{"compound": "cesium hydroxide (CsOH)", "space_group": "Pnma, #62", "measured": "CsOH (Cmcm): formation enthalpy -417 kJ/mol (298 K)", "method": "r2SCAN", "enthalpy of formation [eV per atom]": -1.4}
{"compound": "PbSi4CGe4", "space_group": "Imm2, #44", "system": "+1% biaxial strain in the (001) plane", "method": "LDA", "remark": "doubtful", "electronic density of states near the Fermi level (within about 0.2 eV) [states/eV per atom]": 0.143}
{"compound": "BiAuTe2", "space_group": "P3m1, #156", "method": "r²SCAN+rVV10", "enthalpy of formation [eV per atom]": -0.1}
{"compound": "In2AlP3", "space_group": "P3m1, #156", "method": "PBEsol", "elastic stiffness constant C33 [GPa]": 138.0, "elastic stiffness constant C44 [GPa]": 31.40, "Poisson's ratio (Voigt–Reuss–Hill average)": 0.288, "Vickers hardness (empirical model) [GPa]": 5.408, "polycrystalline longitudinal elastic wave velocity vl [km/s]": 5.422, "speed of sound (shear waves, polycrystal) [km/s]": 2.960}